Simulation summary

BaCd2Sb2 (P-3m1) by PET-OMAD-S (machine-learned potential) => unit cell volume (5 atoms) 157.1 Å³, volume per atom 31.42 Å³
Sc3HfN (#166) by DFT (r2SCAN) => cell volume V (hexagonal axes) 1134 Å³, number of atoms in the cell 60
Ba4LaO(BO3)3 (#8) by DFT (r2SCAN) => cell volume (Z = 2) 598.7 Å³
rock salt KBr (#225) by r²SCAN+rVV10, at 300 K with vibrations => volume of the conventional unit cell 288.9 Å³, number of atoms in the cell 8
Pd2ZnAl (#123) by MS-B86bl => unit-cell volume 56.34 Å³, number of atoms in the cell 4
beta-cristobalite SiO2 (#122) by PW91 => volume of the conventional unit cell 187.1 Å³, number of formula units Z 4, volume per atom 15.59 Å³
Mg3S2Se (#71) by DFT-LDA => unit cell volume (12 atoms) 213.7 Å³
rhombohedral FeF3 (#167) by CHGNet 0.3.0 (machine-learned potential) (remark: not the ground state) => unit cell volume (hexagonal axes) 324.8 Å³, number of atoms in the cell 24
SmY (#194) by MACE-MPA-0 (machine-learned potential) (remark: not the ground state) => cell volume 132.1 Å³, number of atoms in the cell 4
VCoGe2 (#129) by optB88-vdW => cell volume V 112.6 Å³, number of formula units Z 2, volume per atom 14.07 Å³
NiIn4 (#229) by optB88-vdW => volume of the unit cell (Z = 2) 240.9 Å³
Co5Ni4 (#139) by DFT (r2SCAN) => unit cell volume (Z = 2) 190.8 Å³
AlGe (#216) by DFT (r2SCAN) => unit cell volume (8 atoms) 192.4 Å³, volume per atom 24.05 Å³
LaZn (Pm-3m) by DFT-LDA => conventional cell volume 48.47 Å³, number of atoms in the cell 2
La2O3 (R-3) by DFT-LDA => volume of the unit cell (hexagonal axes, Z = 6) 539.8 Å³
BiTaTe4 (#31) by CHGNet 0.3.0+D3(BJ) (machine-learned potential) => cell volume (Z = 2) 357.8 Å³
Rb2P3 (Fmmm) by r²SCAN+rVV10 => unit cell volume 1247 Å³, number of formula units Z 8
AuCrSnTe5 (#65) by r²SCAN+rVV10 => volume of the conventional unit cell 429.8 Å³, number of formula units Z 2
Tl2AgScF6 (#115) by DFT (r2SCAN) => unit-cell volume (Z = 1) 180.8 Å³
Sr3MgO (#221) by DFT (r2SCAN) => unit cell volume 149.4 Å³, number of atoms in the cell 5
ordered Si0.5Sn0.5 (#51) by GFN1-xTB (tight binding) => cell volume 107.6 Å³, number of atoms in the cell 4
Sm5Zn (#12) by DFT (r2SCAN) => unit cell volume 368.4 Å³, number of formula units Z 2
cinnabar-type HgSe (#152) by DFT (r2SCAN) => unit cell volume 167.0 Å³, number of formula units Z 3, volume per atom 27.84 Å³
Cs2NaFeClF5 (#107) by DFT (r2SCAN) => volume of the unit cell (Z = 2) 378.1 Å³